Computed values

Q: What does PBEsol with the coupling to phonons, with spin-orbit coupling give for AuPbBi (F-43m, No. 216)?
A: The electronic heat capacity coefficient γel (SOC included) is 4.73 mJ/(mol K²).